Computed values

Within r²SCAN+rVV10, TaNbTe4 [P-6m2] is found to have an interband ε2 (0.5 eV) of 3.1, an interband ε2 (0.75 eV) of 9.2, an interband ε2 (1 eV) of 5.5, an interband ε2 (1.25 eV) of 5.4, an interband ε2 (1.5 eV) of 6.0 and an interband ε2 (2 eV) of 6.5.

Si on B's site in BaB2Se4 [Cccm] (in the growth that favours it most) was studied in r²SCAN+rVV10 with HSE06 band edges (remark: further charges may be stable), where its formation energy with Fermi level at valence band top (charge +1) equals 0.04 eV and its formation energy with Fermi level at valence band top (charge -1) equals 4.46 eV.

VGaAl2 [I-4m2] was studied in r2SCAN, where its electrons per atom (filled shells, Al 3p) equals 2.1 and its band centre from the Fermi level (filled shells, Al 3p) equals -4.49 eV.

La$_{2}$Cu$_{3}$GaSn$_{4}$ [P$\bar{4}$m2, #115] was studied in r2SCAN, where its width of hyperbolic range equals 0.00 eV and its mean interband ε2 from 800 to 2500 nm equals 40.

Hf$_{2}$MoO$_{7}$ [P$\bar{1}$, #2] was studied in r²SCAN+rVV10, where its density equals 7.70 g/cm³, its energy above competing phases equals 83 meV/atom and its cohesive energy equals 7.01 eV/atom.

Be$_{4}$TeO$_{7}$ [F$\bar{4}$3m, #216] was studied in PBEsol, where its energy of formation equals -2.27 eV/atom.

YScSb [P4/nmm, #129] was studied in HSE06, where its density of states within about 0.2 eV of the Fermi level equals 0.474 states/eV per atom.

CaPtGa [Pnma, #62] was studied in r2SCAN, where its reflectance (450 nm) equals 39 %, its reflectance (550 nm) equals 55 %, its reflectance (633 nm) equals 51 % and its reflectance (650 nm) equals 52 %.

Within r2SCAN, TiV$_{5}$Sn$_{2}$ [P$\bar{4}$m2, #115] is found to have a permittivity at 633 nm (ε1) of 6.1 and a permittivity at 633 nm (ε2) of 25.

La$_{2}$PtCuAl$_{4}$ [Amm2, #38] was studied in HSEsol, where its density of states within about 0.2 eV of the Fermi level equals 0.266 states/eV per atom.

Within HSE06, AgGa$_{5}$S$_{8}$ [P$\bar{4}$2m, #111] is found to have a theoretical least direct gap of 2.58 eV, a theoretical band gap with spin-orbit coupling of 2.32 eV, a density of 3.82 g/cm³ and an energy above competing phases of 5 meV/atom.

LaAu$_{2}$Ge$_{2}$ [I4/mmm, #139] was studied in vdW-DF-cx, where its energy of formation equals -0.64 eV/atom.